r²SCAN+rVV10 run on mercury cadmium telluride (HgCdTe₂) (Cm) finished: mean vibrational wavenumber of the Hg sublattice = 58 cm-1, mean vibrational wavenumber of the Cd sublattice = 94 cm-1, mean vibrational wavenumber of the Te sublattice = 108 cm-1
r²SCAN+U run on BaCoTeO₆ (C2) finished: mean vibrational wavenumber of the Ba sublattice = 94 cm-1, mean vibrational wavenumber of the Co sublattice = 332 cm-1, mean vibrational wavenumber of the Te sublattice = 245 cm-1, mean vibrational wavenumber of the O sublattice = 456 cm-1
r²SCAN+U run on calcium hafnium vanadium oxide (Ca₂HfVO₆) (P2₁/c) finished: mean vibrational wavenumber of the Ca sublattice = 206 cm-1, mean vibrational wavenumber of the Hf sublattice = 162 cm-1, mean vibrational wavenumber of the V sublattice = 314 cm-1, mean vibrational wavenumber of the O sublattice = 412 cm-1
r²SCAN run on lanthanum cobalt gallium sulfide (La₃CoGaS₇) (P6₃) finished: mean vibrational wavenumber of the La sublattice = 105 cm-1, mean vibrational wavenumber of the Co sublattice = 133 cm-1, mean vibrational wavenumber of the Ga sublattice = 187 cm-1, mean vibrational wavenumber of the S sublattice = 227 cm-1